First-principles data

At the r2SCAN+rVV10 level, ordered In0.5Al0.5Sb in I-42d shows an orientation-averaged linear expansion coefficient α(300 K) of 5.0 10⁻⁶/K, a linear thermal expansivity α averaged over the range 300–1000 K of 5.4 10⁻⁶/K, a direction-averaged linear thermal expansivity at 300 K from a full quasi-harmonic calculation of 5.1 10⁻⁶/K, a Grüneisen parameter γ at 300 K of 0.62, a rate of pressure rise with temperature at constant volume at 300 K of 0.76 MPa/K and a ZPE-induced relative change in equilibrium volume of 0.32 % of volume.
According to r2SCAN+rVV10, ordered Mg0.25Hg0.25Zn0.5Se in I-42m has an orientation-averaged linear expansion coefficient α(300 K) of 5.7 10⁻⁶/K, a linear thermal expansivity α averaged over the range 300–1000 K of 6.2 10⁻⁶/K, a direction-averaged linear thermal expansivity at 300 K from a full quasi-harmonic calculation of 5.9 10⁻⁶/K, a Grüneisen parameter γ at 300 K of 0.63, a rate of pressure rise with temperature at constant volume at 300 K of 0.99 MPa/K and a ZPE-induced relative change in equilibrium volume of 0.39 % of volume.
At the r2SCAN level, wurtzite-derived Zn2PN3 shows an orientation-averaged linear expansion coefficient α(300 K) of 5.1 10⁻⁶/K, a linear thermal expansivity α averaged over the range 300–1000 K of 6.7 10⁻⁶/K, a direction-averaged linear thermal expansivity at 300 K from a full quasi-harmonic calculation of 5.2 10⁻⁶/K, a Grüneisen parameter γ at 300 K of 1.10, a rate of pressure rise with temperature at constant volume at 300 K of 2.9 MPa/K and a ZPE-induced relative change in equilibrium volume of 0.78 % of volume.
According to r2SCAN, rutile ruthenium dioxide has an orientation-averaged linear expansion coefficient α(300 K) of 4.6 10⁻⁶/K, a linear thermal expansivity α averaged over the range 300–1000 K of 6.0 10⁻⁶/K, a direction-averaged linear thermal expansivity at 300 K from a full quasi-harmonic calculation of 4.7 10⁻⁶/K, a Grüneisen parameter γ at 300 K of 1.19, a rate of pressure rise with temperature at constant volume at 300 K of 3.5 MPa/K and a ZPE-induced relative change in equilibrium volume of 0.67 % of volume. Experiment gives it a linear thermal expansion coefficient of 3.6 10⁻⁶/K (polycrystal, 293 K).
At the r2SCAN level, Al5 Rh2 in P63/mmc shows an orientation-averaged linear expansion coefficient α(300 K) of 8.6 10⁻⁶/K, a linear thermal expansivity α averaged over the range 300–1000 K of 9.3 10⁻⁶/K, a direction-averaged linear thermal expansivity at 300 K from a full quasi-harmonic calculation of 8.9 10⁻⁶/K, a Grüneisen parameter γ at 300 K of 1.47, a rate of pressure rise with temperature at constant volume at 300 K of 3.6 MPa/K and a ZPE-induced relative change in equilibrium volume of 0.50 % of volume.
At the r2SCAN level, epsilon-Ag3Sn in Pmmn shows an orientation-averaged linear expansion coefficient α(300 K) of 24.0 10⁻⁶/K, a direction-averaged linear thermal expansivity at 300 K from a full quasi-harmonic calculation of 31.0 10⁻⁶/K, an electronic part of the thermal expansion of 0.1 10⁻⁶/K, a Grüneisen parameter γ at 300 K of 2.87, a rate of pressure rise with temperature at constant volume at 300 K of 6.2 MPa/K and a ZPE-induced relative change in equilibrium volume of 0.46 % of volume. Experiment gives it a linear thermal expansion coefficient of 21 10⁻⁶/K (298 to 333 K).